First-principles data

crystal	space group	functional	result
SnNb4B2P	P-6m2, no. 187	r2SCAN meta-GGA	distance to the convex hull 59 meV/atom; cohesive energy 6.31 eV/atom; density of states at the Fermi level 0.37 per eV per atom; bare Sommerfeld coefficient 7.04 mJ/(mol K²); density ρ 7.36 g/cc; ΔHf (incl. SOC) -0.720 eV/atom
Au12Mg3Sc	P4/mmm, no. 123	r2SCAN meta-GGA	distance to the convex hull 57 meV/atom; cohesive energy 3.56 eV/atom; density of states at the Fermi level 0.34 per eV per atom; bare Sommerfeld coefficient 13.0 mJ/(mol K²); density ρ 14.67 g/cc; ΔHf (incl. SOC) -0.432 eV/atom
Co2La6Ge	Immm, no. 71	r2SCAN meta-GGA	distance to the convex hull 76 meV/atom; cohesive energy 4.33 eV/atom; density of states at the Fermi level 0.48 per eV per atom; bare Sommerfeld coefficient 10.17 mJ/(mol K²); density ρ 6.77 g/cc
Bi4AuPt2	Fd-3m, no. 227	r²SCAN+rVV10	distance to the convex hull 102 meV/atom; cohesive energy 3.88 eV/atom; density of states at the Fermi level 0.39 per eV per atom; bare Sommerfeld coefficient 6.37 mJ/(mol K²); density ρ 12.17 g/cc; ΔHf (incl. SOC) -0.057 eV/atom
Ga5Mg	C2/m, no. 12	r2SCAN meta-GGA	distance to the convex hull 102 meV/atom; cohesive energy 2.63 eV/atom; density of states at the Fermi level 0.33 per eV per atom; bare Sommerfeld coefficient 4.68 mJ/(mol K²); density ρ 5.68 g/cc
Ca2ScRh7As3	I-4m2	r2SCAN meta-GGA	distance to the convex hull 35 meV/atom; cohesive energy 5.01 eV/atom; density of states at the Fermi level 0.73 per eV per atom; bare Sommerfeld coefficient 22.5 mJ/(mol K²); density ρ 7.91 g/cc
CuRuMg4La2	Amm2, no. 38	r2SCAN meta-GGA	distance to the convex hull 4 meV/atom; cohesive energy 3.30 eV/atom; density of states at the Fermi level 0.72 per eV per atom; bare Sommerfeld coefficient 13.60 mJ/(mol K²); density ρ 4.80 g/cc
Zn3CuPd12	P4/mmm, no. 123	r2SCAN meta-GGA	distance to the convex hull 35 meV/atom; cohesive energy 3.85 eV/atom; density of states at the Fermi level 1.00 per eV per atom; bare Sommerfeld coefficient 37.8 mJ/(mol K²); density ρ 11.06 g/cc
Ba2AgAu6Bi	C2/m	r2SCAN meta-GGA	distance to the convex hull 118 meV/atom; cohesive energy 3.43 eV/atom; density of states at the Fermi level 0.33 per eV per atom; bare Sommerfeld coefficient 7.7 mJ/(mol K²); density ρ 11.03 g/cc; ΔHf (incl. SOC) -0.438 eV/atom
SnLa4As2Se	P2/m, no. 10	r²SCAN+rVV10	distance to the convex hull 52 meV/atom; cohesive energy 5.36 eV/atom; density of states at the Fermi level 0.19 per eV per atom; bare Sommerfeld coefficient 3.60 mJ/(mol K²); density ρ 6.13 g/cc; ΔHf (incl. SOC) -1.716 eV/atom
Sc2Fe3Al	R-3m	r2SCAN meta-GGA	distance to the convex hull 14 meV/atom; cohesive energy 4.53 eV/atom; density of states at the Fermi level 0.61 per eV per atom; bare Sommerfeld coefficient 8.64 mJ/(mol K²); density ρ 5.14 g/cc
AlRu5Sc2Si2	P4/mbm, no. 127	r2SCAN meta-GGA	distance to the convex hull 0.0 meV/atom; cohesive energy 6.00 eV/atom; density of states at the Fermi level 0.60 per eV per atom; bare Sommerfeld coefficient 14.2 mJ/(mol K²); density ρ 7.63 g/cc